DFT results

With GGA-PBEsol, we obtain for L11 PtCu (R-3m) a formation energy of -0.16 eV/atom. With GGA-PBE, we obtain for orthorhombic FeGd₂B₆ (Pmma) a formation energy of -0.52 eV/atom. With GGA-PBEsol, we obtain for ZnCd3O4 (Pm-3m) a formation energy of -1.08 eV/atom. With GGA-PBEsol, we obtain for tetragonal Nb₃Zr (P4/nmm) a formation energy of 0.04 eV/atom.